Simulation summary

1. Ba2Sr6Mg in Immm: DFT-r2SCAN volume of the unit cell 1010 Å³, number of formula units Z 2
2. Hf3ZrSi2Ge2 in Pm: DFT-PBEsol volume of the unit cell 138.4 Å³, number of formula units Z 1
3. HT-CuCN: DFT-r2SCAN volume of the unit cell (hexagonal axes, 9 atoms) 146.4 Å³
4. HgZn3S2Se2 in Cm: DFT-PBE volume of the unit cell 375.5 Å³, number of atoms in the cell 16
5. Cd2SeTe in F-43m: bond-order (force field) volume of the unit cell 1959 Å³, number of atoms in the cell 64, volume per atom 30.60 Å³
6. In2GaP3 in Cmc21: DFT-PBEsol volume of the unit cell 566.2 Å³, number of atoms in the cell 24
7. AuInTe in P63/mmc: DFT-PBEsol volume of the unit cell 157.5 Å³, number of formula units Z 2, volume per atom 26.25 Å³
8. Bi4Pt2Rh in C2/m: PET-MAD-S 1.6 (machine-learned potential) volume of the unit cell 341.4 Å³, number of formula units Z 2
9. Ni3Ge in I4/mmm: DFT-r2SCAN volume of the unit cell (16 atoms) 177.3 Å³
10. Cs2ThBr6 in Fm-3m: DFT-HSE06 volume of the unit cell (Z = 4) 1518 Å³
11. Cr2Ni2Ge2O9 in P-3c1: r2SCAN+U volume of the unit cell (Z = 2) 290.4 Å³
12. BiSbTe3 in C2/m: PET-OMat-S+D3(BJ) (machine-learned potential) volume of the unit cell (Z = 4) 660.7 Å³
13. In5Se8 in F-43m: r2SCAN+rVV10 volume of the unit cell (52 atoms) 1388 Å³, volume per atom 26.70 Å³
14. MoF5 in C2/m: r2SCAN+U volume of the unit cell 699.8 Å³, number of atoms in the cell 48
15. CsICl2 in R-3m: r2SCAN+D4 volume of the unit cell (hexagonal axes, 12 atoms) 424.5 Å³, volume per atom 35.38 Å³
16. NaCsAsH in P3m1: DFT-PBEsol volume of the unit cell (4 atoms) 111.3 Å³